DFT results

- Al5HfSc4 (P4/mmm): r²SCAN permittivity at 633 nm (ε1) -0.87, permittivity at 633 nm (ε2) 18
- AgBa2Pt4Sn3 (P-4m2): r²SCAN permittivity at 633 nm (ε1) -4.5, permittivity at 633 nm (ε2) 15
- AlPdPtZr (F-43m): r²SCAN permittivity at 633 nm (ε1) 0.76, permittivity at 633 nm (ε2) 11
- GeIr4SnZn2 (P4/mmm): r²SCAN permittivity at 633 nm (ε1) -0.30, permittivity at 633 nm (ε2) 13